First-principles data

r2SCAN+rVV10 predicts that orthorhombic Ba1 In1 Na1 S3 in Cmcm has a volume of the conventional unit cell (24 atoms) of 609.1 Å³.